DFT results

Cu2CdMnS4 (I-42m)
functional: r2SCAN
Cu 3d electron count per atom (filled states): 9.6
band center ε_3d − E_F of occupied Cu states: -2.32 eV
Cd 4d electron count per atom (filled states): 10
band center ε_4d − E_F of occupied Cd states: -8.34 eV
Mn 3d electron count per atom (filled states): 5.3
band center ε_3d − E_F of occupied Mn states: -2.90 eV

C14H14ClN3O2 (P21, No. 4)
functional: r2SCAN+rVV10 shifted to the HSE06 gap
photon energy at which the direct absorption coefficient reaches 1 μm⁻¹: 3.77 eV
calculated absorption onset energy minus bandgap: 0.00 eV
photon energy at which the direct absorption coefficient reaches 10 μm⁻¹: 3.77 eV
589 nm absorption coefficient due to k-conserving transitions: 0.00 per μm
ideal solar conversion efficiency of a 0.5 micron thick PV cell without phonon-assisted absorption: 0.3 %